Q: What does r2SCAN give for CsKLa2Th2Ti2O12 (Pmma, #51)?
A: The volumetric mass density is 6.35 g/cm^3 and the atomization energy per atom is 6.72 eV per atom.

Q: What does r2SCAN give for the bismuth cadmium oxide Bi2CdO4 (I41/amd, #141)?
A: The ab-plane hole mass is 13 m0 and the hole effective mass along the c axis is 10 m0.